Computed values

| Formula | Symmetry | Theory | HSE06 band gap including spin-orbit coupling [eV] | HSE06 spin-splitting energy ΔE at the VBM [meV] | HSE06 spin splitting at the conduction band minimum [meV] | Linear-in-k spin-splitting parameter of the conduction band edge from HSE06 [eV Å] | Rashba contribution to the spin texture at the conduction band edge (HSE06) [%] | Single-axis share of the spin texture at the conduction band minimum in HSE06 [%] |
|---|---|---|---|---|---|---|---|---|
| BiSbAsTe3SI | R3m, no. 160 | HSE06 with spin-orbit coupling | 0.37 | 168 | 268 | 3.68 | 100 | 50 |